Compound; Symmetry; Theory; Elastic stiffness C11 [GPa]; Elastic stiffness C12 [GPa]; Elastic stiffness C13 [GPa]; Elastic stiffness C22 [GPa]; Elastic stiffness C23 [GPa]; Elastic stiffness C33 [GPa]
SrLiP3O9; P-1; DFT (r2SCAN); 171; 34.6; 25.4; 109; 18.7; 67.8